Calculations on Co$_6$OF$_{11}$ (C2) with r2SCAN+U yield an energy above hull of 23 meV/atom and a density of 4.66 g/cm³.